Q: What does DFT-PBE give for hexagonal ReB2 in P63/mmc (at 8 GPa)?
A: The near-Fermi-level density of states (DOS, window half-width ≈ 0.2 eV) is 0.212 states/eV per atom.

Task: estimate the DFT-r2SCAN result for intermetallic BaSn₄ in P6/mmm, hexagonal.
Answer: enthalpy of formation -0.34 eV per atom